{"formula": "ordered Hf0.5Zr0.5O2", "sg": "Pc", "case": "strontium–strontium complex (Sr_Hf–Sr_Hf), atomically ordered alloy", "xc": "HSE06 hybrid DFT", "remark": "Sr_Hf–Sr_Hf(-4) can rearrange into a lower defect", "total spin moment for q = -4 [Bohr magnetons]": 0}
{"formula": "AgAuS2", "sg": "C2/m", "case": "absolute temperature 300 K", "xc": "r2SCAN+rVV10", "a-axis lattice thermal conductivity of a single 100 nm grain [W/mK]": 1.0, "lattice thermal conductivity κL of an individual 100 nm crystallite along the b axis [W/mK]": 5.8, "lattice thermal conductivity along the c axis within a single 100 nm grain [W/mK]": 2.9}
{"formula": "MgSiO3", "sg": "C2/m", "xc": "r2SCAN meta-GGA", "compression modulus [GPa]": 180, "experiment": "MgSiO3 (enstatite, orthorhombic pyroxene): bulk modulus 107.8 GPa (298 K, adiabatic, isotropic average)"}
{"formula": "Rb2PdWS4", "sg": "Fddd", "xc": "HSE06 hybrid DFT", "calculated direct band gap [eV]": 2.00, "calculated SOC-corrected band gap [eV]": 1.66, "calculated direct band gap with SOC [eV]": 1.97}
{"formula": "C4H8N2O2Se", "sg": "P-1", "case": "biaxial ε∥ = +0.5%, (010) plane", "xc": "r2SCAN+D3(BJ)-ATM", "remark": "doubtful", "electron band mass [mₑ]": 3.72}
{"formula": "ordered Mo0.75W0.25O2", "sg": "Pm-3m", "xc": "HSE06 hybrid DFT", "compression modulus [GPa]": 312}
{"formula": "PdPtZnIn", "sg": "F-43m", "xc": "r2SCAN meta-GGA", "D(EF) [per eV per atom]": 0.35}
{"formula": "CsRb2ThBr8", "sg": "P2/m", "xc": "r2SCAN+rVV10", "density of states at the Fermi level with spin-orbit coupling [per eV per atom]": 0.05}